DFT results

Q: What does HSE06 defect energies in mass action give for the 4H polytype of SiC containing 10^18.1 Al dopant atoms/cm³ after growth at 1500 °C with anion share 1?
A: The log₁₀ of the free-hole density n$_h$ in cm⁻³ is 17.12, the log₁₀ of the charge carried by compensating defects in e per cm³ is 12.05 and the supersaturation Δμ is -0.793 eV.

Task: estimate the isotropic Eliashberg theory in r2SCAN result for Li2RhIn (space group F-43m).
Answer: isotropic Eliashberg T$_c$ (r2SCAN) 0.0 K